Simulation summary

## Al2Se2S (I41md)
r²SCAN with spin–orbit coupling results
energy separation of the spin-split valence bands: 0.00 meV
CB spin splitting: 0.00 meV

## ErSeI (Pmmn, No. 59), (001) biaxial strain, ε = +0.5%
rVV10 results
remark: not the ground state
largest I–ligand distance in the first coordination shell: 3.053 angstrom
strain perpendicular to the (001) plane: -0.872 %

## AgRhSe₂ (R3m, No. 160)
PET-OMAD-S (machine-learned potential) results
cell volume per atom: 19 Å³ per atom

## InNbOCl₄ (C2, No. 5)
r²SCAN with spin–orbit coupling results
energy separation of the spin-split valence bands: 0.00 meV
CB spin splitting: 2 meV

## PrBi₂O₄Cl (P4/mmm, No. 123), free holes
hybrid DFT (HSE06) results
peak relaxation-time-normalized power factor at room temperature: 10 ×10¹⁰ W/(m K² s)
peak relaxation-time-normalized power factor at 600 K: 28 ×10¹⁰ W/(m K² s)
peak relaxation-time-normalized power factor at 900 K: 47 ×10¹⁰ W/(m K² s)

## Sb₂Ga₂PAs₃ (F4̄3m, No. 216)
BEEF-vdW results
cell volume per atom: 29 Å³ per atom

## MnFeGa₂ (P4/mmm, No. 123)
DFT (r2SCAN) results
cell volume per atom: 13 Å³ per atom

## Cd2SnSiAs4 (I-4), Sb on Sn's site
hybrid DFT (HSE06) results
(0/+) CTL above the VBM: 0.91 eV
(0/+) CTL below the CBM: 0.00 eV